Calculated properties

B1 magnesium selenide by AM05 -> unit cell volume (8 atoms) 165.7 Å³, volume per atom 20.72 Å³
Y<sub>5</sub>InTe<sub>4</sub> (No. 87) by PET-OMAD-S (machine-learned potential) -> unit cell volume 563.6 Å³, number of formula units Z 2
NbMo<sub>3</sub>C<sub>2</sub>N<sub>2</sub> (No. 164) by DFT (PBEsol) -> unit cell volume (Z = 1) 81.96 Å³
MgHgZn2Te4 (C2) by DFT (PBEsol) -> unit cell volume 492.8 Å³, number of formula units Z 2
TaPbSe<sub>2</sub> (No. 187) by PW91 -> unit cell volume (Z = 1) 99.43 Å³
cadmium metastannate (No. 161) by r2SCAN meta-GGA -> unit cell volume (hexagonal axes, Z = 6) 371.7 Å³
V<sub>4</sub>CrRu<sub>3</sub> (No. 123) by PET-OMat-S (machine-learned potential) -> unit cell volume (8 atoms) 106.0 Å³
Sc2CO5 (Imm2) by PBE+D3(BJ) -> unit cell volume 185.5 Å³, number of formula units Z 2
CoAl (P-6m2) by PET-OMat-S (machine-learned potential) -> unit cell volume 24.58 Å³, number of formula units Z 1
Nb<sub>4</sub>AlC<sub>3</sub> MAX phase by DFT-LDA -> unit cell volume 200.2 Å³, number of formula units Z 2
rubidium calcium trifluoride (No. 221) by SevenNet-0 (machine-learned potential) -> unit cell volume (Z = 1) 92.33 Å³
Ba<sub>6</sub>PtAg<sub>3</sub> (No. 14) by r2SCAN meta-GGA -> unit cell volume 853.2 Å³, number of formula units Z 2